With PBEsol, we obtain for trigonal Al4CuAg2Ir (P3m1, No. 156) a volume of the unit cell (Z = 1) of 124.6 Å³ and a volume per atom of 15.58 Å³.

Calculations on orthorhombic PbSnIn2Au8Sb4 (Cmmm, No. 65) with HSEsol yield a volume of the unit cell of 723.3 Å³, a number of atoms in the cell of 32 and a volume per atom of 22.60 Å³.

Calculations on Th4AsP3Te4 (I-42m) with r2SCAN yield a volume of the unit cell (24 atoms) of 645.9 Å³ and a volume per atom of 26.91 Å³.

Calculations on Sc2Te2Se (Immm) with PBEsol yield a volume of the unit cell (10 atoms) of 266.9 Å³ and a volume per atom of 26.69 Å³.